First-principles data

## CsBBr4 (Cmcm, #63)
r2SCAN+rVV10 results
energy above the convex hull: 58 meV per atom
cohesive energy: 3.23 eV/atom
density ρ: 3.27 g/cc

## YMoO3 (Pnma, #62)
r2SCAN+U results
energy gain of the lowest magnetic state found (collinear or noncollinear) over the trial's own order: 0.0 meV per magnetic atom
non-collinear energy gain ΔE at fixed cell and atomic positions: 0.0 meV per magnetic atom
noncollinear (NCL) energy gain ΔE vs. the lowest collinear (CL) state: 0.0 meV per magnetic atom
energy gain of noncoplanar order over the lowest coplanar or collinear state: 0.0 meV per magnetic atom
stabilisation of the most favourable collinear or non-collinear magnetic structure with respect to FM: 58.8 meV per magnetic atom
magnetization allowing for noncollinear spins: 0.00 T

## Al3N2As (I-4m2, #119), -1.5% (001) biaxial strain
PET-OMAD-S (machine-learned potential) results
atomic volume: 14 Å³/atom

## Sc4GeTe3 (Cmmm)
r2SCAN+rVV10 results
density ρ: 5.45 g/cc
energy relative to the most stable decomposition products: 13 meV per atom
cohesive energy: 4.84 eV/atom
DOS at the Fermi level: 0.48 per eV per atom

## Ti4CrIr3 (P4/mmm)
r2SCAN meta-GGA results
magnitude of m_s(Cr) with SOC: 1.02 Bohr magnetons
spin contribution to the total magnetic moment with SOC: 0.47 μB per formula unit

## Y3Pd2 (P4/mbm, #127)
r2SCAN meta-GGA results
average net Bader charge per Y atom: 1.34 e
average net Bader charge per Pd atom: -2.02 e

## Ba3Y2O6 (I4/mmm), holes
r2SCAN + spin-orbit coupling results
600 K Seebeck coefficient when doped to 1e+18 carriers per cubic centimeter: 704 μV/K
600 K Seebeck coefficient when doped to 1e+19 carriers per cubic centimeter: 506 μV/K
600 K Seebeck coefficient when doped to 1e+20 carriers per cubic centimeter: 314 μV/K
600 K Seebeck coefficient when doped to 1e+21 carriers per cubic centimeter: 165 μV/K

## Lu3NbO7 (P-1, #2)
r2SCAN meta-GGA results
electron Fröhlich parameter α_e: 5.08
electron polaron binding energy: 348 meV
Fröhlich coupling constant α for holes: 4.30
hole polaron binding energy: 291 meV
⟨ħω_LO⟩: 63 meV

## C14H10N2 (P21/c, #14), at 2 GPa
HSE06+D3(BJ) results
lowest zone-center optical phonon frequency (negative if imaginary): 67.12 cm⁻¹

## TiNbWCu (Pmmm, #47)
MACE-MPA-0 (machine-learned potential) results
Voigt–Reuss–Hill shear modulus: 63.75 GPa
isotropic Young's modulus in the Voigt–Reuss–Hill (VRH) scheme: 170.6 GPa
ν_H: 0.338
polycrystalline longitudinal elastic wave velocity v_l: 5.004 km/s
isotropic aggregate V_S: 2.475 km/s
Debye temperature from elastic constants: 331.9 K

## ilmenite-type MgGeO3 (R-3)
r2SCAN+rVV10 results
net magnetic moment μ: 0.0 Bohr magnetons per atom

## SrFeGe (P4/nmm, #129)
r2SCAN+rVV10 results
E_form: -0.3 eV/atom

## SrCo2Cl6 (C2/c, #15)
r2SCAN+U+rVV10 results
net magnetic moment μ: 0.0 Bohr magnetons per atom

## ZrTiZnAl (P4mm)
r2SCAN meta-GGA results
interband imaginary permittivity ε″ at 3 eV: 13
interband imaginary permittivity ε″ at 5 eV: 8.8

## CdLaAg2 (R-3m, #166)
HSE06 hybrid DFT results
E_form: -0.3 eV/atom

## Ti3Mo4 (I4/mmm, #139), at 5 GPa
HSE06 hybrid DFT results
theoretical E_gap: 0.0 eV

## Cd2GaAsS2 (Cmc21, #36), (150) face
r2SCAN+rVV10 results
surface energy γ: 0.6 J m⁻²

## NaCl-type lanthanum phosphide
vdW-DF3-opt2 results
theoretical E_gap: 0.0 eV

## MgScCuAg3 (R3m, #160)
DFT (PBEsol) results
polycrystalline longitudinal elastic wave velocity v_l: 4.630 km/s
isotropic aggregate V_S: 2.387 km/s
Debye temperature from elastic constants: 306.4 K

## BaInAl (C2/m, #12)
r2SCAN meta-GGA results
average net Bader charge per Ba atom: 1.13 e
average net Bader charge per In atom: -0.85 e
average net Bader charge per Al atom: -0.28 e

## Ta9W (P4/m, #83)
phonons alone in r2SCAN, at 300 K results
r2SCAN electron mean free path at 300 K: 3.4 nm

## Cr3N2 (R-3m, #166)
HSE06 hybrid DFT results
net magnetic moment μ: 1.7 Bohr magnetons per atom

## Sr2ZnSbP (P21/m, #11), at T = 300 K
r2SCAN+rVV10 results
cubic anharmonicity of the forces at classical thermal amplitudes as a percentage of the harmonic term: 21
Γ_4ph as a percentage of Γ_total for heat-carrying phonons: 11
off-diagonal contribution to lattice thermal conductivity in percent: 4

## CeCo4B (P6/mmm, #191)
r2SCAN meta-GGA results
B 2p orbital occupancy per atom: 2.6
DOS-weighted average of E − E_F over occupied B 2p states: -4.13 eV

## ordered K0.5Rb0.5F2 (Cmmm, #65)
r2SCAN+D3(BJ)-ATM results
theoretical E_gap: 0.0 eV

## CaNi2In2 (C2/m)
r2SCAN meta-GGA results
lightness (L*): 80
redness (a*): 2
CIELAB yellow-blue coordinate b*: 8
chroma (C*_ab): 8

## TmAgSe2 (P212121, #19), Ag_i defect, Δμ at the growth limit of lowest defect ΔH_f
r2SCAN with HSE06 band edges results
formation energy at the VBM for charge state +1: -0.21 eV
formation energy at the VBM for charge state 0: 1.80 eV
formation energy at the VBM for charge state -1: 4.01 eV

## Ti0.6Ca0.4O1.16N0.29 on top of GaN
r2SCAN with hybrid band edges results
remark: a learned potential made the glass
valence band offset (VBO, barrier for holes): -0.126 eV

## EuSnTeO6 (P312, #149)
r2SCAN meta-GGA results
average QTAIM atomic volume of Eu: 18.6 Å3
average QTAIM atomic volume of Sn: 10.3 Å3
average QTAIM atomic volume of Te: 9.1 Å3
average QTAIM atomic volume of O: 15.3 Å3

## Ti2V2C3N (R-3m, #166), (11-20) face, 4.4 Å thin film
DFT (PBEsol) results
electronic DOS in a window of about ±0.2 eV centered on the Fermi energy: 0.552 states/eV per atom

## SrPd2Al9 (I41/amd, #141), (101) face, terminated by Sr over 2 Al
r2SCAN meta-GGA results
work function Φ: 3.4 eV

## Zr3CoAl3Ge2 (P-62m, #189)
r2SCAN + spin-orbit coupling results
magnetic polarization J (spin only): 0.11 T